DFT results

- Al$_2$Ga$_2$P$_3$Sb (Cm): GAM formation energy -0.06 eV/atom
- Sn$_3$Hf$_2$S$_4$Se$_6$ (P3m1), (0001)-plane biaxial strain: -1.5%: PET-OMat-S+D3(BJ) (machine-learned potential) mean atomic volume 23.5 Å3/atom
- Bi$_2$SrO$_6$ (P$\bar{3}$1m), ruthenium incorporated on the bismuth sublattice, 1-in-6 replacement: vdW-DF-cx calculated ε(lowest unoccupied) − ε(highest occupied) 0.097 eV
- AgBrF3 (P1): r²SCAN+rVV10 energy above hull (E$_{hull}$) 87 meV per atom, crystal binding energy relative to isolated atoms 2.44 eV/atom, density 4.62 g/cm³
- As$_5$Te$_{27}$Se$_{68}$ glass: r²SCAN with HSE06's shift (remark: a learned potential made the glass) n at 1550 nm 3.536
- silver tetrachloropalladate (Cmce), holes in the valence band: r²SCAN with spin–orbit coupling (remark: The undoped crystal's own electrons and holes change the coefficient by 10 μV/K or more up to 10¹⁸ per cm³ at 900 K, and the second set's often at heavier doping and lower temperature too. Those values hang on the gap, and on giving electrons and holes the same relaxation time. r2SCAN usually makes a gap too narrow. HSE06 gives these bands a gap of 2.32 eV) absolute Seebeck coefficient S(T = 300 K) at doping level N = 1e+18 cm⁻³ 575 μV K⁻¹, absolute Seebeck coefficient S(T = 300 K) at doping level N = 1e+19 cm⁻³ 380 μV K⁻¹, absolute Seebeck coefficient S(T = 300 K) at doping level N = 1e+20 cm⁻³ 206 μV K⁻¹, absolute Seebeck coefficient S(T = 300 K) at doping level N = 1e+21 cm⁻³ 92 μV K⁻¹
- AuPdBa$_4$ (P4/mmm): r2SCAN mean atomic volume 40.2 Å3/atom
- CaCl$_4$ (P$\bar{1}$): r2SCAN (remark: without LO-TO splitting) highest Γ-point phonon frequency 385 1/cm
- CuRhMg$_2$Sb$_2$(001) surface (I$\bar{4}$2d): r²SCAN+rVV10 surface energy 1.30 J m⁻²
- Al$_3$CuNi(11$\bar{2}$0) surface (R3m), 6.9 Å thick film: mBEEF (remark: doubtful) DOS near E$_F$ (about ±0.2 eV) 0.444 states/eV per atom
- Mn$_4$Ti$_2$Ge$_3$C$_3$ (C2/c): r2SCAN net magnetization 0.00 μB per atom
- potassium hypochromate (Fmm2): r²SCAN+U average Bader volume of K 19.6 Å³, average Bader volume of Cr 7.8 Å³, average Bader volume of O 17.9 Å³
- B$_5$PAsSb$_3$ (R3m), (10$\bar{1}$0)-plane biaxial strain: +0.75%: HSE06 frequency of the lowest Γ-point optical mode (negative values denote imaginary frequencies) 73.60 1/cm
- CaTi2O5 (Pbam): r²SCAN shifted to the HSE06 gap refractive index extrapolated to infinite wavelength 2.12, optical dielectric constant 4.51, n(589 nm) 2.19, birefringence in the long-wavelength limit 0.163, birefringence at 589 nm 0.188, Abbe number (ν$_d$) 25
- Sc$_2$Ba$_2$O$_5$ (C2/c): r2SCAN C$_{11}$ 127 GPa, C$_{12}$ 63.2 GPa, C$_{13}$ 73.1 GPa, C$_{22}$ 67.4 GPa, C$_{23}$ 50.4 GPa, C$_{33}$ 89.1 GPa
- PbIn$_4$Ge$_3$Te$_4$ (Pm): r²SCAN+D3(BJ) mean atomic volume 32.8 Å3/atom
- Mg$_8$LaCa$_3$ (R3m): r2SCAN bulk modulus B$_0$ 33 GPa
- SnCuHf (P6$_3$mc), +1% strain applied along the [1$\bar{1}$00] axis: MACE-MPA-0 (machine-learned potential) strain energy 0.912 meV per atom, applied uniaxial stress (σ > 0 for tension) 1.551 GPa
- Ga$_3$Ni$_4$MgCa$_2$ (P$\bar{4}$m2): SevenNet-0 (machine-learned potential) frequency of the lowest Γ-point optical mode (negative values denote imaginary frequencies) 56.65 1/cm
- Sn$_2$Be$_2$PAs$_3$ (C2): PBEsol bulk modulus B$_0$ 70 GPa
- Ir$_5$Nb$_4$Zr (P4/mmm): r2SCAN interband part of Im ε(ω) at a photon energy of 0.5 eV 55, interband part of Im ε(ω) at a photon energy of 0.75 eV 27, interband part of Im ε(ω) at a photon energy of 1 eV 10, interband part of Im ε(ω) at a photon energy of 1.25 eV 6.9, interband part of Im ε(ω) at a photon energy of 1.5 eV 7.8, interband part of Im ε(ω) at a photon energy of 2 eV 24
- Pb$_2$LiNaBr$_6$ (R3): r²SCAN+rVV10 m$_e$* (∥ ab) 1.4 m₀, m$_e$* along c 1.6 m₀
- Mg4PdSn (I422): HSE06 DOS near E$_F$ (about ±0.2 eV) 0.361 states/eV per atom
- α-tungsten carbide: PBE0 formation energy -0.18 eV/atom; vs experiment: formation enthalpy -9.67 kcal/mol (α, 298.15 K)